We ran DFT-r2SCAN on CoFe2La8 [#2] and found that its N(EF) is 0.82 per eV per atom.
We ran DFT-r2SCAN on GaIrTa [#187] and found that its N(EF) is 0.35 per eV per atom.
We ran DFT-r2SCAN on IrRuScY [#216] and found that its N(EF) is 0.44 per eV per atom.
When iridium ditelluride [#5] is calculated with r2SCAN+rVV10, the N(EF) is 0.25 per eV per atom.
When Al5Pt3Zr2 [#36] is calculated with DFT-r2SCAN, the N(EF) is 0.37 per eV per atom.
When BeCr2B2 [#127] is calculated with DFT-r2SCAN, the N(EF) is 0.31 per eV per atom.
We ran r2SCAN+rVV10 on InGe6Se8 [#148] and found that its N(EF) is 0.38 per eV per atom.
When ZnAgPdSr [#160] is calculated with DFT-r2SCAN, the N(EF) is 0.39 per eV per atom.